First-principles data

We ran DFT-r2SCAN on Al4SnS7 (Pmn21) and found that its VB1–VB2 splitting is 0.00 eV.

When C₁₄H₁₀ClNO₂ (No. 2) is calculated with r²SCAN+rVV10, the VB1–VB2 splitting is 0.12 eV.

When PrNHCl (P63mc) is calculated with DFT-r2SCAN, the VB1–VB2 splitting is 0.00 eV.

When Bi₂AuNpO₈ (No. 2) is calculated with DFT-r2SCAN, the VB1–VB2 splitting is 0.47 eV.

When grumiplucite (Bi2HgS4) (C2/m) is calculated with r²SCAN+rVV10, the VB1–VB2 splitting is 0.02 eV.

We ran DFT-r2SCAN on MgNb₂Co₃Sb₃ (No. 9) and found that its VB1–VB2 splitting is 0.03 eV.

We ran DFT-r2SCAN on SrCa3S4 (Cmmm) and found that its VB1–VB2 splitting is 0.00 eV.

We ran r²SCAN+rVV10 on copper indium selenide (No. 121) and found that its VB1–VB2 splitting is 0.49 eV.

We ran r²SCAN+rVV10 on Ba₂PrInSe₅ (No. 36) and found that its VB1–VB2 splitting is 0.00 eV.

We ran DFT-r2SCAN on strontium zirconium oxide (No. 127) and found that its VB1–VB2 splitting is 0.00 eV.

We ran r²SCAN+rVV10 on Ra₃SrPo₄ (No. 65) and found that its VB1–VB2 splitting is 0.00 eV.

When C2H5N11O2 (P-1) is calculated with r²SCAN+rVV10, the VB1–VB2 splitting is 0.03 eV.

We ran DFT-r2SCAN on SrI2·2H2O (C2/c) and found that its VB1–VB2 splitting is 0.30 eV.

We ran r²SCAN+rVV10 on chalcopyrite lithium aluminum ditelluride and found that its VB1–VB2 splitting is 0.11 eV.

When Rb₂HfCl₄F₂ (No. 12) is calculated with r²SCAN+rVV10, the VB1–VB2 splitting is 0.01 eV.

We ran DFT-r2SCAN on IrSiS (No. 14) and found that its VB1–VB2 splitting is 0.00 eV.

We ran DFT-r2SCAN on γ-nitrate of potash and found that its VB1–VB2 splitting is 1.33 eV.

When Pr₂(CN₂)NBr (No. 65) is calculated with DFT-r2SCAN, the VB1–VB2 splitting is 0.43 eV.

When SrTaO2N (C2221) is calculated with DFT-r2SCAN, the VB1–VB2 splitting is 0.64 eV.

When BaTeO3 (Pnma) is calculated with DFT-r2SCAN, the VB1–VB2 splitting is 0.09 eV.

We ran DFT-r2SCAN on Li2CdP4O12 (Pnma) and found that its VB1–VB2 splitting is 0.00 eV.

When C₁₂H₁₆O₄ (No. 2) is calculated with r²SCAN+rVV10, the VB1–VB2 splitting is 0.12 eV.

When C₁₃H₁₆Br₂Zr (No. 2) is calculated with r²SCAN+rVV10, the VB1–VB2 splitting is 0.00 eV.

We ran r²SCAN+rVV10 on C14H14ClN3O2 (P21) and found that its VB1–VB2 splitting is 0.01 eV.